Compound	Space group	Case	Functional	Relative resistivity variation (assumed scattering rate 1/τ → 0.1/τ) [%]
orthorhombic lanthanum iron carbide (LaFeC₂)	Amm2, No. 38	double counting: fixed, bands: r2scan, kelvin: 600	r²SCAN+DMFT at 600 K with a fixed double counting	67
trigonal strontium iridium oxide (SrIr₂O₆)	P-31m, No. 162	-	r²SCAN+DMFT at 600 K	52